Calculated properties

Formula & Symmetry & Functional & Result \\
\hline
Sr$_2$ZnAsN & P2$_1$/m & DFT (r2SCAN) & energy above hull 0.0 meV/atom; cohesive energy 3.54 eV/atom; density 4.84 g/cm³ \\
C18H36Cl4N8O6Pt & P-1 & r2SCAN+rVV10 & energy above hull 299 meV/atom; cohesive energy 4.23 eV/atom; density 1.85 g/cm³; formation energy with spin-orbit coupling -0.263 eV/atom \\